With DFT-r2SCAN, we obtain for Ti₂Ni₃CuAl₂ [P3m1, trigonal] an energy above hull of 61 meV/atom, a cohesive energy of 4.81 eV/atom, a states at Fermi level of 0.37 per eV per atom, an unenhanced Sommerfeld coefficient of 6.96 mJ/(mol K²) and a density of 6.10 g/cm³. With DFT-r2SCAN, we obtain for Na₂BeSe₂ [Ibam, orthorhombic] an isochoric heat capacity (50 K) of 37.0 J/(mol K), an isochoric heat capacity (100 K) of 75.5 J/(mol K), an isochoric heat capacity (200 K) of 103.5 J/(mol K), an isochoric heat capacity (298 K) of 113.5 J/(mol K), an isochoric heat capacity (600 K) of 121.5 J/(mol K) and an isochoric heat capacity (1000 K) of 123.5 J/(mol K). With PBEsol+DMFT, we obtain for CdTi4SnC2 [P-6m2] an electronic heat capacity coefficient γ of 7.368 mJ/(mol K²). Calculations on GaNbWO6 [P-1] with PET-MAD, harmonic, on a structure that the potential relaxed and DFT didn't yield a ratio of the lowest phonon gap's upper edge to its lower (1 if there is no gap) by a learned potential of 1.06, a zero-point energy by a learned potential of 70.1 meV per atom and a vibrational entropy at 298 K by a learned potential of 160.2 J/(mol K). Calculations on Heusler Mn₂VAl [Fm3̄m, cubic] with PBEsol+DMFT yield an electronic heat capacity coefficient γ of 24.576 mJ/(mol K²). With DFT-r2SCAN, we obtain for Sc₁₆O₁₅ [R3̄m, rhombohedral] an energy above hull of 86 meV/atom, a cohesive energy of 6.48 eV/atom, a states at Fermi level of 0.48 per eV per atom, an unenhanced Sommerfeld coefficient of 34.7 mJ/(mol K²) and a density of 4.52 g/cm³. With DFT-r2SCAN, we obtain for Ca2IrAgN [P4/mmm] an energy above hull of 5 meV/atom, a cohesive energy of 4.43 eV/atom, a states at Fermi level of 0.37 per eV per atom, an unenhanced Sommerfeld coefficient of 4.35 mJ/(mol K²), a density of 6.81 g/cm³ and a formation energy with spin-orbit coupling of -0.637 eV/atom. Calculations on Sc₂PdZn₃ [Fmmm, orthorhombic] with DFT-r2SCAN yield an energy above hull of 41 meV/atom, a cohesive energy of 3.29 eV/atom, a states at Fermi level of 0.49 per eV per atom, an unenhanced Sommerfeld coefficient of 6.96 mJ/(mol K²) and a density of 6.40 g/cm³.